DFT results

Calculations on CaMnRh (P4/nmm, no. 129) with DFT (r2SCAN) yield an energy above hull (E_hull) of 19 meV atom⁻¹, a cohesion energy of 3.94 eV per atom, an electronic density of states at the Fermi level N(E_F) of 0.36 per eV per atom, an unrenormalized Sommerfeld coefficient γ_0 of 2.55 mJ/(mol K²) and a D_calc of 5.34 g/cm³.
Calculations on IrZn2Al (I4/mmm) with DFT (r2SCAN) yield an energy above hull (E_hull) of 75 meV atom⁻¹, a cohesion energy of 3.87 eV per atom, an electronic density of states at the Fermi level N(E_F) of 0.22 per eV per atom, an unrenormalized Sommerfeld coefficient γ_0 of 2.08 mJ/(mol K²), a D_calc of 10.62 g/cm³ and a ΔH_f (incl. SOC) of -0.436 eV per atom.
With DFT (r2SCAN), we obtain for ordered LaGa1.5Al0.5 (Fmmm, no. 69) an energy above hull (E_hull) of 2 meV atom⁻¹, a cohesion energy of 4.08 eV per atom, an electronic density of states at the Fermi level N(E_F) of 0.48 per eV per atom, an unrenormalized Sommerfeld coefficient γ_0 of 3.42 mJ/(mol K²) and a D_calc of 5.85 g/cm³.
Calculations on Ti3P2S8 (P-3m1, no. 164) with r2SCAN+rVV10 yield an energy above hull (E_hull) of 128 meV atom⁻¹, a cohesion energy of 4.56 eV per atom, an electronic density of states at the Fermi level N(E_F) of 0.30 per eV per atom, an unrenormalized Sommerfeld coefficient γ_0 of 9.2 mJ/(mol K²) and a D_calc of 2.61 g/cm³.